Calculations on orthorhombic Hf<sub>2</sub>Zn<sub>3</sub>In<sub>3</sub> [Pmmm] with r²SCAN yield a N(E<sub>F</sub>) with SOC of 0.27 per eV per atom.
With r²SCAN, we obtain for monoclinic HfZn<sub>2</sub>Ga<sub>5</sub> [C2/m] a N(E<sub>F</sub>) with SOC of 0.30 per eV per atom.
With r2SCAN+rVV10, we obtain for monoclinic Cs<sub>2</sub>TlPbBr<sub>6</sub> [P2<sub>1</sub>/c] a N(E<sub>F</sub>) with SOC of 0.28 per eV per atom.
Calculations on monoclinic BaPt<sub>2</sub>Si<sub>2</sub> [C2/c] with r²SCAN yield a N(E<sub>F</sub>) with SOC of 0.29 per eV per atom.
With r²SCAN, we obtain for tetragonal HfNbGa<sub>6</sub> [P4/mmm] a N(E<sub>F</sub>) with SOC of 0.16 per eV per atom.
Calculations on Y3Mg3RhIrCu [P-6] with r²SCAN yield a N(E<sub>F</sub>) with SOC of 0.64 per eV per atom and a cohesive energy per atom with spin-orbit coupling (SOC) of 4.18 eV atom⁻¹.
Calculations on AgSb5 [Cmmm] with r2SCAN+rVV10 yield a N(E<sub>F</sub>) with SOC of 0.38 per eV per atom.
Calculations on tetragonal HfZrTiAg [P4mm] with r²SCAN yield a N(E<sub>F</sub>) with SOC of 0.73 per eV per atom.
With r²SCAN, we obtain for orthorhombic LiCuPu<sub>2</sub>O<sub>8</sub> [Cmmm] a N(E<sub>F</sub>) with SOC of 0.05 per eV per atom.
With r²SCAN, we obtain for tetragonal Sr<sub>2</sub>Pt<sub>3</sub>GaSi<sub>4</sub> [P-4m2] a N(E<sub>F</sub>) with SOC of 0.35 per eV per atom.
Calculations on monoclinic PtRh<sub>3</sub>Te<sub>8</sub> [C2/m] with r2SCAN+rVV10 yield a N(E<sub>F</sub>) with SOC of 0.39 per eV per atom.
With r²SCAN, we obtain for hexagonal Hf<sub>4</sub>C<sub>2</sub>PS [P-6m2] a N(E<sub>F</sub>) with SOC of 0.33 per eV per atom and a cohesive energy per atom with spin-orbit coupling (SOC) of 7.06 eV atom⁻¹.
With r²SCAN, we obtain for Na6Au7Cd16 [Fm-3m] a N(E<sub>F</sub>) with SOC of 0.34 per eV per atom.
With r²SCAN, we obtain for orthorhombic SrIr<sub>2</sub>Ga<sub>2</sub> [Fddd] a N(E<sub>F</sub>) with SOC of 0.02 per eV per atom.
With r²SCAN, we obtain for hexagonal Zr<sub>5</sub>InBi<sub>3</sub> [P6<sub>3</sub>/mcm] a N(E<sub>F</sub>) with SOC of 0.31 per eV per atom.
Calculations on orthorhombic Sc<sub>3</sub>CoIr<sub>2</sub> [Cmmm] with r²SCAN yield a N(E<sub>F</sub>) with SOC of 0.23 per eV per atom and a cohesive energy per atom with spin-orbit coupling (SOC) of 5.76 eV atom⁻¹.